compound & space group & system & method & remark & result & measured \\
\hline
NdScO₃(001) (Pnma) on Si(100) (Fd-3m), coincidence cell 3 & - & - & r²SCAN+rVV10 & - & ideal work of separation (W_sep) 1.45 J/m2; shortest nearest-neighbour distance across the interface 1.75 angstrom; dipole-induced potential shift at the interface -2.48 eV & - \\
YAg₆In₆ & Immm, #71 & - & DFT-r2SCAN & - & ρλ along the worst axis 19.3 ×10⁻¹⁶ Ω m² & - \\
naumannite (Ag₂Se) & - & - & DFT (LDA) & doubtful: it includes the strain energy of another functional's geometry & E_f 0.02 eV per atom & formation enthalpy -9 kcal/mol (298 K) \\
Ba₅ZnIn₂ & Pbam, #55 & - & DFT-r2SCAN & - & calculated E_gap 0.00 eV & - \\
YScIn₂N₄ & P2₁/m, #11 & zirconium on the yttrium site (Zr_{Y}), site fraction 1/4 & DFT-r2SCAN & - & ΔE_sub 0.84 eV & - \\
Cs₂SnCl₂At₂ & I4/mmm, #139 & - & DFT-r2SCAN & - & E_f -1.59 eV per atom & - \\
Ca₃CuN₂O & P4/mmm, #123 & - & SevenNet-l3i5 (machine-learned potential) & - & E_f -1.25 eV per atom & - \\
ZrTiO₄ & I4₁md, #109 & - & DFT-r2SCAN & - & energy separation ΔE to the next valence band 0.49 eV & - \\